harmonic phonons in HSE06 (as a correction to r2SCAN's) gives Sr6YGa(BO3)6 in R-3 a vibrational entropy at 298 K by HSE06 of 605 J/(mol K), a harmonic heat capacity at 298 K by HSE06 of 541 J/(mol K), a ratio of the lowest phonon gap's upper edge to its lower (1 if there is no gap) by HSE06 of 1.05, a highest phonon at Γ without the LO shift by HSE06 of 1341 cm⁻¹, a most imaginary phonon (negative, or 0 if there is none) by HSE06 of 0 cm⁻¹ and a lowest optical phonon at Γ (negative if imaginary) by HSE06 of 83 cm⁻¹.
harmonic phonons in HSE06 (as a correction to r2SCAN's, with PBEsol+U's Born charges) predicts that Ca2MnTiO6 in P21/c has a vibrational entropy at 298 K by HSE06 of 175 J/(mol K), a harmonic heat capacity at 298 K by HSE06 of 191 J/(mol K), a ratio of the lowest phonon gap's upper edge to its lower (1 if there is no gap) by HSE06 of 1.25, a highest phonon at Γ without the LO shift by HSE06 of 828 cm⁻¹, a most imaginary phonon (negative, or 0 if there is none) by HSE06 of 0 cm⁻¹ and a lowest optical phonon at Γ (negative if imaginary) by HSE06 of 141 cm⁻¹.
harmonic phonons in HSE06 (as a correction to r2SCAN's) predicts that Ca2V2O7 in P-1 has a vibrational entropy at 298 K by HSE06 of 213 J/(mol K), a harmonic heat capacity at 298 K by HSE06 of 202 J/(mol K), a ratio of the lowest phonon gap's upper edge to its lower (1 if there is no gap) by HSE06 of 1.15, a highest phonon at Γ without the LO shift by HSE06 of 973 cm⁻¹, a most imaginary phonon (negative, or 0 if there is none) by HSE06 of 0 cm⁻¹ and a lowest optical phonon at Γ (negative if imaginary) by HSE06 of 70 cm⁻¹. As measured, it has a standard entropy of 220.5 J/(mol K) (298 K) and a heat capacity of 50.08 cal/(mol K) (298 K).